| Compound | Space group | Method | Result |
|---|---|---|---|
| La5PdTe4 | I4/mmm | r²SCAN+rVV10 | Te 5s orbital occupancy per atom 1.6; barycentre of the filled part of the Te 5s band referenced to the Fermi energy -12.14 eV; Te 5p orbital occupancy per atom 4.4; barycentre of the filled part of the Te 5p band referenced to the Fermi energy -3.88 eV |
| Sr3La2UAs6 | C2/m | r²SCAN+rVV10 | La 5d orbital occupancy per atom 1.9; La 4f orbital occupancy per atom 0.2; occupied La 4f band centre relative to the VBM -0.82 eV; U 6d orbital occupancy per atom 2.9; U 5f orbital occupancy per atom 2.7; occupied U 5f band centre relative to the VBM -0.63 eV |
| Nd3Ni2Sn7 | Cmmm | DFT (r2SCAN) | Sn 5p orbital occupancy per atom 2.7; barycentre of the filled part of the Sn 5p band referenced to the Fermi energy -3.09 eV |
| C15H13ClN4O | P-1 | r²SCAN+rVV10 | N 2p orbital occupancy per atom 3.4; occupied N 2p band centre relative to the VBM -5.23 eV; Cl 3p orbital occupancy per atom 5.1; occupied Cl 3p band centre relative to the VBM -3.38 eV |
| Gd3Ni2Hg2 | Cmmm | DFT (r2SCAN) | Hg 5d orbital occupancy per atom 9.8; barycentre of the filled part of the Hg 5d band referenced to the Fermi energy -7.62 eV |
| Pd7SbP2 | I4/mmm | DFT (r2SCAN) | Pd 4d orbital occupancy per atom 9.2; barycentre of the filled part of the Pd 4d band referenced to the Fermi energy -3.52 eV; Sb 5s orbital occupancy per atom 1.6; barycentre of the filled part of the Sb 5s band referenced to the Fermi energy -10.01 eV; Sb 5p orbital occupancy per atom 3.3; barycentre of the filled part of the Sb 5p band referenced to the Fermi energy -4.52 eV |
| CsCd2MnBr8 | P-1 | r²SCAN+U+rVV10 | Cs 5p orbital occupancy per atom 6.0; occupied Cs 5p band centre relative to the VBM -6.74 eV; Cd 4d orbital occupancy per atom 10; occupied Cd 4d band centre relative to the VBM -7.46 eV; Mn 3d orbital occupancy per atom 5.2; occupied Mn 3d band centre relative to the VBM -3.94 eV |
| BaGdAgPo3 | Cmcm | r²SCAN+rVV10 | Ag 4d orbital occupancy per atom 9.8; occupied Ag 4d band centre relative to the VBM -4.44 eV; Po 6p orbital occupancy per atom 4.8; occupied Po 6p band centre relative to the VBM -2.24 eV |
| MnFe5Pt6 | Cmmm | DFT (r2SCAN) | Mn 3d orbital occupancy per atom 5.5; barycentre of the filled part of the Mn 3d band referenced to the Fermi energy -3.19 eV; Fe 3d orbital occupancy per atom 6.5; barycentre of the filled part of the Fe 3d band referenced to the Fermi energy -3.67 eV; Pt 5d orbital occupancy per atom 9.0; barycentre of the filled part of the Pt 5d band referenced to the Fermi energy -4.02 eV |
| HoBe3As3 | R-3 | DFT (r2SCAN) | Ho 5d orbital occupancy per atom 1.9; As 4s orbital occupancy per atom 1.3; occupied As 4s band centre relative to the VBM -11.41 eV; As 4p orbital occupancy per atom 3.7; occupied As 4p band centre relative to the VBM -3.33 eV |
| C13H18N2O | P2_1 | r²SCAN+rVV10 | N 2p orbital occupancy per atom 3.8; occupied N 2p band centre relative to the VBM -4.56 eV |
| PtSbSe | P3m1 | DFT (r2SCAN) | Se 4p orbital occupancy per atom 4.4; barycentre of the filled part of the Se 4p band referenced to the Fermi energy -3.32 eV |
| Ba5(AsO4)3Cl | P63/m | DFT (r2SCAN) | Ba 5p orbital occupancy per atom 5.9; occupied Ba 5p band centre relative to the VBM -9.97 eV; As 4s orbital occupancy per atom 0.5; occupied As 4s band centre relative to the VBM -7.13 eV; As 4p orbital occupancy per atom 1.2; occupied As 4p band centre relative to the VBM -3.79 eV |
| β-Cu5O2(SeO3)2Cl2 | - | r²SCAN+U | Cu 3d orbital occupancy per atom 9.2; occupied Cu 3d band centre relative to the VBM -3.45 eV; Se 4p orbital occupancy per atom 2.1; occupied Se 4p band centre relative to the VBM -5.30 eV; Cl 3p orbital occupancy per atom 5.6; occupied Cl 3p band centre relative to the VBM -1.89 eV |
| Bi2AuO5 | P4/ncc | DFT (r2SCAN) | Bi 6s orbital occupancy per atom 1.7; barycentre of the filled part of the Bi 6s band referenced to the Fermi energy -8.71 eV; Bi 6p orbital occupancy per atom 1.2; barycentre of the filled part of the Bi 6p band referenced to the Fermi energy -4.10 eV; Au 5d orbital occupancy per atom 8.7; barycentre of the filled part of the Au 5d band referenced to the Fermi energy -4.72 eV |
| C6H14Cl2MnN2O4 | P21 | r²SCAN+rVV10 | N 2p orbital occupancy per atom 4.0; occupied N 2p band centre relative to the VBM -6.69 eV; H 1s orbital occupancy per atom 0.5; occupied H 1s band centre relative to the VBM -6.53 eV; Mn 3d orbital occupancy per atom 5.2; occupied Mn 3d band centre relative to the VBM -1.60 eV |